Task: estimate the r²SCAN result for Y2ScN3 (P-3m1).
Answer: rms vibrational amplitude of yttrium in the c direction at 298 K 0.059 Å, square root of the mean-square displacement (MSD) of Y along an axis normal to c at 298 K 0.055 Å, rms vibrational amplitude of scandium in the c direction at 298 K 0.060 Å, square root of the mean-square displacement (MSD) of Sc along an axis normal to c at 298 K 0.073 Å, rms vibrational amplitude of nitrogen in the c direction at 298 K 0.068 Å and square root of the mean-square displacement (MSD) of N along an axis normal to c at 298 K 0.069 Å

Task: estimate the r²SCAN result for K3GeO3NH2 (P-1).
Answer: u_rms(O) along a at 298 K 0.126 Å, RMS atomic displacement (O, b axis, 298 K) 0.128 Å, rms vibrational amplitude of oxygen in the c direction at 298 K 0.133 Å, u_rms(N) along a at 298 K 0.137 Å, RMS atomic displacement (N, b axis, 298 K) 0.152 Å and rms vibrational amplitude of nitrogen in the c direction at 298 K 0.106 Å

Q: What does r²SCAN give for SnZnAg2S4 (I-42m)?
A: The rms vibrational amplitude of sulfur in the c direction at 298 K is 0.116 Å and the square root of the mean-square displacement (MSD) of S along an axis normal to c at 298 K is 0.125 Å.

Q: What does r²SCAN give for Al9Pt3Ca2 (Cmcm)?
A: The u_rms(Ca) along a at 298 K is 0.081 Å, the RMS atomic displacement (Ca, b axis, 298 K) is 0.077 Å, the rms vibrational amplitude of calcium in the c direction at 298 K is 0.076 Å, the u_rms(Pt) along a at 298 K is 0.061 Å, the RMS atomic displacement (Pt, b axis, 298 K) is 0.063 Å and the rms vibrational amplitude of platinum in the c direction at 298 K is 0.065 Å.

Task: estimate the r²SCAN result for Zn2InPN4 (Pmn21).
Answer: u_rms(P) along a at 298 K 0.053 Å, RMS atomic displacement (P, b axis, 298 K) 0.054 Å, rms vibrational amplitude of phosphorus in the c direction at 298 K 0.054 Å, u_rms(N) along a at 298 K 0.066 Å, RMS atomic displacement (N, b axis, 298 K) 0.066 Å and rms vibrational amplitude of nitrogen in the c direction at 298 K 0.066 Å

Q: What does r²SCAN+rVV10 give for Al2SbTe4 (P4/nnc)?
A: The rms vibrational amplitude of aluminum in the c direction at 298 K is 0.100 Å, the square root of the mean-square displacement (MSD) of Al along an axis normal to c at 298 K is 0.128 Å, the rms vibrational amplitude of antimony in the c direction at 298 K is 0.119 Å, the square root of the mean-square displacement (MSD) of Sb along an axis normal to c at 298 K is 0.131 Å, the rms vibrational amplitude of tellurium in the c direction at 298 K is 0.113 Å and the square root of the mean-square displacement (MSD) of Te along an axis normal to c at 298 K is 0.122 Å.

Task: estimate the r²SCAN result for Cu2C3S3 (P-1).
Answer: u_rms(S) along a at 298 K 0.145 Å, RMS atomic displacement (S, b axis, 298 K) 0.104 Å and rms vibrational amplitude of sulfur in the c direction at 298 K 0.095 Å

Task: estimate the r²SCAN result for LiSr2BeB3O8 (P21/c).
Answer: u_rms(Li) along a at 298 K 0.141 Å, RMS atomic displacement (Li, b axis, 298 K) 0.111 Å, rms vibrational amplitude of lithium in the c direction at 298 K 0.111 Å, u_rms(Sr) along a at 298 K 0.095 Å, RMS atomic displacement (Sr, b axis, 298 K) 0.086 Å and rms vibrational amplitude of strontium in the c direction at 298 K 0.094 Å

Q: What does r²SCAN give for RhYO3 (Pnma)?
A: The u_rms(O) along a at 298 K is 0.074 Å, the RMS atomic displacement (O, b axis, 298 K) is 0.085 Å and the rms vibrational amplitude of oxygen in the c direction at 298 K is 0.077 Å.

Q: What does r²SCAN give for Lu6UO12 (R-3)?
A: The rms vibrational amplitude of lutetium in the c direction at 298 K is 0.065 Å, the square root of the mean-square displacement (MSD) of Lu along an axis normal to c at 298 K is 0.069 Å, the rms vibrational amplitude of uranium in the c direction at 298 K is 0.055 Å, the square root of the mean-square displacement (MSD) of U along an axis normal to c at 298 K is 0.053 Å, the rms vibrational amplitude of oxygen in the c direction at 298 K is 0.078 Å and the square root of the mean-square displacement (MSD) of O along an axis normal to c at 298 K is 0.085 Å.

Q: What does r²SCAN give for Li2NaAsO4 (Pmn21)?
A: The u_rms(Na) along a at 298 K is 0.095 Å, the RMS atomic displacement (Na, b axis, 298 K) is 0.148 Å, the rms vibrational amplitude of sodium in the c direction at 298 K is 0.129 Å, the u_rms(Li) along a at 298 K is 0.109 Å, the RMS atomic displacement (Li, b axis, 298 K) is 0.111 Å and the rms vibrational amplitude of lithium in the c direction at 298 K is 0.111 Å.

Task: estimate the r²SCAN result for wollastonite (CaSiO3) (P-1).
Answer: u_rms(O) along a at 298 K 0.096 Å, RMS atomic displacement (O, b axis, 298 K) 0.089 Å and rms vibrational amplitude of oxygen in the c direction at 298 K 0.091 Å

Task: estimate the r²SCAN result for Ni2SrSi (Pmmn).
Answer: u_rms(Sr) along a at 298 K 0.108 Å, RMS atomic displacement (Sr, b axis, 298 K) 0.113 Å, rms vibrational amplitude of strontium in the c direction at 298 K 0.098 Å, u_rms(Ni) along a at 298 K 0.076 Å, RMS atomic displacement (Ni, b axis, 298 K) 0.078 Å and rms vibrational amplitude of nickel in the c direction at 298 K 0.102 Å

Q: What does r²SCAN+rVV10 give for KNdTe2 (R-3m)?
A: The rms vibrational amplitude of potassium in the c direction at 298 K is 0.131 Å, the square root of the mean-square displacement (MSD) of K along an axis normal to c at 298 K is 0.146 Å, the rms vibrational amplitude of neodymium in the c direction at 298 K is 0.120 Å, the square root of the mean-square displacement (MSD) of Nd along an axis normal to c at 298 K is 0.102 Å, the rms vibrational amplitude of tellurium in the c direction at 298 K is 0.111 Å and the square root of the mean-square displacement (MSD) of Te along an axis normal to c at 298 K is 0.109 Å.

Q: What does r²SCAN give for BaSb2B2O7 (R32)?
A: The rms vibrational amplitude of oxygen in the c direction at 298 K is 0.109 Å and the square root of the mean-square displacement (MSD) of O along an axis normal to c at 298 K is 0.113 Å.

Task: estimate the r²SCAN+rVV10 result for BaLaCuSe2S (Cmcm).
Answer: u_rms(Ba) along a at 298 K 0.089 Å, RMS atomic displacement (Ba, b axis, 298 K) 0.099 Å, rms vibrational amplitude of barium in the c direction at 298 K 0.131 Å, u_rms(La) along a at 298 K 0.079 Å, RMS atomic displacement (La, b axis, 298 K) 0.102 Å and rms vibrational amplitude of lanthanum in the c direction at 298 K 0.081 Å

Task: estimate the r²SCAN result for wurtzite-stannite HgCu2GeS4 (Pmn21).
Answer: u_rms(Ge) along a at 298 K 0.091 Å, RMS atomic displacement (Ge, b axis, 298 K) 0.090 Å, rms vibrational amplitude of germanium in the c direction at 298 K 0.088 Å, u_rms(S) along a at 298 K 0.100 Å, RMS atomic displacement (S, b axis, 298 K) 0.101 Å and rms vibrational amplitude of sulfur in the c direction at 298 K 0.096 Å

Q: What does r²SCAN give for GaMnNd3S7 (P63)?
A: The rms vibrational amplitude of neodymium in the c direction at 298 K is 0.097 Å, the square root of the mean-square displacement (MSD) of Nd along an axis normal to c at 298 K is 0.089 Å, the rms vibrational amplitude of manganese in the c direction at 298 K is 0.098 Å, the square root of the mean-square displacement (MSD) of Mn along an axis normal to c at 298 K is 0.103 Å, the rms vibrational amplitude of gallium in the c direction at 298 K is 0.080 Å and the square root of the mean-square displacement (MSD) of Ga along an axis normal to c at 298 K is 0.096 Å.

Q: What does r²SCAN give for In3CuP2S2 (P-4m2)?
A: The rms vibrational amplitude of copper in the c direction at 298 K is 0.144 Å, the square root of the mean-square displacement (MSD) of Cu along an axis normal to c at 298 K is 0.134 Å, the rms vibrational amplitude of indium in the c direction at 298 K is 0.102 Å, the square root of the mean-square displacement (MSD) of In along an axis normal to c at 298 K is 0.100 Å, the rms vibrational amplitude of phosphorus in the c direction at 298 K is 0.095 Å and the square root of the mean-square displacement (MSD) of P along an axis normal to c at 298 K is 0.095 Å.

Q: What does r²SCAN give for TiAl4O8 (C2/m)?
A: The u_rms(O) along a at 298 K is 0.069 Å, the RMS atomic displacement (O, b axis, 298 K) is 0.063 Å and the rms vibrational amplitude of oxygen in the c direction at 298 K is 0.067 Å.

Q: What does r²SCAN give for CrAlSe3 (Pnma)?
A: The u_rms(Al) along a at 298 K is 0.110 Å, the RMS atomic displacement (Al, b axis, 298 K) is 0.095 Å, the rms vibrational amplitude of aluminum in the c direction at 298 K is 0.106 Å, the u_rms(Cr) along a at 298 K is 0.096 Å, the RMS atomic displacement (Cr, b axis, 298 K) is 0.084 Å and the rms vibrational amplitude of chromium in the c direction at 298 K is 0.091 Å.

Task: estimate the r²SCAN result for OsAc6O12 (R-3).
Answer: rms vibrational amplitude of actinium in the c direction at 298 K 0.072 Å, square root of the mean-square displacement (MSD) of Ac along an axis normal to c at 298 K 0.075 Å, rms vibrational amplitude of osmium in the c direction at 298 K 0.061 Å, square root of the mean-square displacement (MSD) of Os along an axis normal to c at 298 K 0.065 Å, rms vibrational amplitude of oxygen in the c direction at 298 K 0.091 Å and square root of the mean-square displacement (MSD) of O along an axis normal to c at 298 K 0.094 Å

Task: estimate the r²SCAN+U result for MgCrVP2O8F2 (P-1).
Answer: u_rms(Mg) along a at 298 K 0.082 Å, RMS atomic displacement (Mg, b axis, 298 K) 0.063 Å, rms vibrational amplitude of magnesium in the c direction at 298 K 0.095 Å, u_rms(Cr) along a at 298 K 0.062 Å, RMS atomic displacement (Cr, b axis, 298 K) 0.056 Å and rms vibrational amplitude of chromium in the c direction at 298 K 0.070 Å

Task: estimate the r²SCAN+U result for double perovskite WCoCa2O6.
Answer: u_rms(Ca) along a at 298 K 0.084 Å, RMS atomic displacement (Ca, b axis, 298 K) 0.080 Å, rms vibrational amplitude of calcium in the c direction at 298 K 0.087 Å, u_rms(Co) along a at 298 K 0.069 Å, RMS atomic displacement (Co, b axis, 298 K) 0.069 Å and rms vibrational amplitude of cobalt in the c direction at 298 K 0.066 Å